DFT results

- 4H-BaMn2O6Sr: DFT (PBE) (remark: not the ground state) unit cell volume 253.3 Å³, number of formula units Z 2
- Co2PdPt in Pmmm, No. 47: DFT (PBE) cell volume V 53.63 Å³, number of atoms in the cell 4, volume per atom 13.41 Å³
- ordered Sn0.5Si0.25Ge0.25O2 in I-4m2, No. 119: r²SCAN+D3(BJ)-ATM volume of the conventional unit cell (24 atoms) 262.5 Å³
- Ni2MnIn in Fm-3m: vdW-DF3-opt2 unit-cell volume 216.3 Å³, number of atoms in the cell 16